Computed values

Formula	Symmetry	System	Functional	Result
SnGe$_{5}$Se$_{12}$	C2	+1% axial strain in the [100] direction	PBEsol	energy difference ΔE with respect to the unstrained lattice 0.194 meV per atom; σ$_{uniaxial}$ (tensile > 0) 0.252 GPa
MgTaCo$_{4}$	F-43m	-	r²SCAN	abs(m$_{spin}$) on Ta (SOC) 0.40 Bohr magnetons; abs(m$_{spin}$) on Co (SOC) 1.52 Bohr magnetons; total spin magnetic moment with spin-orbit coupling 5.04 μB per formula unit
Pm-3m ErMg(110) on Pnma SrCaGe(001)	-	-	r²SCAN+rVV10	shortest interatomic distance across the interface 2.88 Å; interface dipole (ID) 1.75 eV
α-Al(110) on top of InSe(0001) [P6$_{3}$/mmc]	-	-	r²SCAN+rVV10	shortest interatomic distance across the interface 2.87 Å; interface dipole (ID) -0.0806 eV